At the r²SCAN+SOC level, holes in Ga2Te3 (space group I41md) (remark: The undoped crystal's own electrons and holes change the coefficient by 10 μV/K or more up to 10¹⁸ per cm³ at 900 K, and the second set's often at heavier doping and lower temperature too. Those values hang on the gap, and on giving electrons and holes the same relaxation time. r2SCAN usually makes a gap too narrow. HSE06 gives these bands a gap of 1.41 eV) shows a Seebeck coefficient (1e+18 cm⁻³ doping, 600 K) of 512 μV K⁻¹, a Seebeck coefficient (1e+19 cm⁻³ doping, 600 K) of 320 μV K⁻¹, a Seebeck coefficient (1e+20 cm⁻³ doping, 600 K) of 164 μV K⁻¹ and a Seebeck coefficient (1e+21 cm⁻³ doping, 600 K) of 68 μV K⁻¹. According to r²SCAN+SOC, positive charge carriers (holes) in NbCuO3 (space group P21/c, no. 14) (remark: The undoped crystal's own electrons and holes change the coefficient by 10 μV/K or more up to 10¹⁸ per cm³ at 600 K and up to 10²⁰ at 900 K, and the second set's often at heavier doping and lower temperature too. Those values, of which some even have their sign reversed, hang on the gap, and on giving electrons and holes the same relaxation time. r2SCAN usually makes a gap too narrow. HSE06 gives these bands a gap of 1.80 eV) has a Seebeck coefficient (1e+18 cm⁻³ doping, 600 K) of 542 μV K⁻¹, a Seebeck coefficient (1e+19 cm⁻³ doping, 600 K) of 597 μV K⁻¹, a Seebeck coefficient (1e+20 cm⁻³ doping, 600 K) of 402 μV K⁻¹ and a Seebeck coefficient (1e+21 cm⁻³ doping, 600 K) of 205 μV K⁻¹. At the HSE06+SOC level, holes in Ba3Sc2TeO9 (space group P63mc) shows a Seebeck coefficient (1e+18 cm⁻³ doping, 600 K) of 761 μV K⁻¹, a Seebeck coefficient (1e+19 cm⁻³ doping, 600 K) of 563 μV K⁻¹, a Seebeck coefficient (1e+20 cm⁻³ doping, 600 K) of 369 μV K⁻¹ and a Seebeck coefficient (1e+21 cm⁻³ doping, 600 K) of 198 μV K⁻¹. At the HSE06+SOC level, positive charge carriers (holes) in NaKS2O7 (space group P-1, no. 2) (remark: The holes are so heavy that they may hop rather than move in bands, which the calculation assumes) shows a Seebeck coefficient (1e+18 cm⁻³ doping, 600 K) of 843 μV K⁻¹, a Seebeck coefficient (1e+19 cm⁻³ doping, 600 K) of 644 μV K⁻¹, a Seebeck coefficient (1e+20 cm⁻³ doping, 600 K) of 446 μV K⁻¹ and a Seebeck coefficient (1e+21 cm⁻³ doping, 600 K) of 247 μV K⁻¹.